Simulation summary

Nb2O14S3 (space group Pna2_1), F_O defect, site 4a: 0.12 0.65 0.23 by r²SCAN with HSE06 band edges → zero-phonon line for hole capture in charge state 0 3.44 eV, Franck-Condon shift d_FC for capture of a hole by a center of charge 0 1.04 eV, avg. phonon energy (h⁺ capture at q = 0) 109 meV, HR factor S, lower limit (h⁺ capture, charge state 0) 9.5, PL peak position for radiative hole capture by the 0 charge state 2.40 eV
H6NaRuY (space group F-43m), Zr_Y defect by r²SCAN with HSE06 band edges → charge-state transition level (+/0) referenced to the VBM 3.61 eV, charge-state transition level (+/0) under the CBM 0.33 eV
Hf2MgPd9 (space group P4/mmm) by DFT-r2SCAN → real relative permittivity (n² − k²) at 633 nm 20, ε_2 at 633 nm 32
IrRuSc2 (space group P4/mmm) by DFT-r2SCAN → K_0 167 GPa
SrSbAs (space group Cmm2) by r²SCAN+rVV10 → Sr 4d contribution to N(E_F) in states per eV per Sr atom 0.16, Sb 5s contribution to N(E_F) in states per eV per Sb atom 0.030, Sb 5p contribution to N(E_F) in states per eV per Sb atom 0.33, As 4s contribution to N(E_F) in states per eV per As atom 0.021, As 4p contribution to N(E_F) in states per eV per As atom 0.22
C8H24F6N7NiP (space group P-1), (0 1 0) face, top layer 2 H, then H and C3H, from the bulk band edges by r²SCAN+rVV10 → surface EA 1.66 eV
Zr2AlSi2, (100) film, about 8 Å thick (on the ordered crystal's own axes), with Ga for the outermost Al by DFT-PBEsol → DOS near E_F (about ±0.2 eV) 0.548 states/eV per atom
Au3NiTi8 (space group P4/mmm) by DFT-r2SCAN → Ti 3d contribution to N(E_F) in states per eV per Ti atom 0.49, Ni 3d contribution to N(E_F) in states per eV per Ni atom 0.38, Au 5d contribution to N(E_F) in states per eV per Au atom 0.075